[r²SCAN+rVV10] Mn5Te8 in #12: magnetic moment = 1.47 μ_B/atom
[r²SCAN+U] copper(II) tantalate in #2: magnetic moment = 0.00 μ_B/atom